First-principles data

formula, symmetry, case, method, remark, result
CaLiLuIn, F-43m, -, SevenNet-l3i5 (machine-learned potential), -, min. optical phonon freq. at Γ (imag. as negative) 73.52 cm^-1
orthorhombic TaTiCo10, Pmmm, -, SevenNet-0 (machine-learned potential), -, min. optical phonon freq. at Γ (imag. as negative) 91.49 cm^-1
triclinic CsRbHOCl, P1, -0.75% (001) biaxial strain, GAM, -, min. optical phonon freq. at Γ (imag. as negative) 33.98 cm^-1
rhombohedral CaSc2ZrO6, R3, -, GGA-PBEsol, -, min. optical phonon freq. at Γ (imag. as negative) 172.5 cm^-1; mean electronic dielectric constant ε_∞ 4.558; static refractive index n(0) averaged over directions 2.135; n_e − n_o -0.073
rhombohedral FeNi6, R-3, -, EAM (force field), -, min. optical phonon freq. at Γ (imag. as negative) 181.8 cm^-1
rhombohedral magnesium tin nitride (MgSnN2), R3m, -, r²SCAN, -, "min. optical phonon freq. at Γ (imag. as negative) 127.6 cm^-1; mean κ_lat (T = 300 K) 62.41 W/(m K); lattice thermal conductivity perpendicular to the c axis at 300 K 74.67 W/(m K); isotopically pure lattice thermal conductivity κ_pure at 300 K, averaged over x, y and z 73.97 W/(m K)"
tetragonal PbVO2H, P4/mmm, -, HSE, not the ground state, min. optical phonon freq. at Γ (imag. as negative) -127.6 cm^-1
hexagonal WAlB4, P6/mmm, -, MACE-MPA-0 (machine-learned potential), -, min. optical phonon freq. at Γ (imag. as negative) 108.6 cm^-1
Mg4LaCd, P4/mmm, -, HSE, -, min. optical phonon freq. at Γ (imag. as negative) 64.39 cm^-1
tetragonal BeZnSn2N4, I-4, -, PET-MAD-S 1.6+D3(BJ) (machine-learned potential), -, min. optical phonon freq. at Γ (imag. as negative) 156.2 cm^-1
monoclinic Y6P3TeSe2, C2/m, using the Sc6P3TeSe2 cell parameters, r²SCAN, -, min. optical phonon freq. at Γ (imag. as negative) 96.96 cm^-1
tetragonal GeCO4, I-4, -, optB86b-vdW, -, min. optical phonon freq. at Γ (imag. as negative) 203.6 cm^-1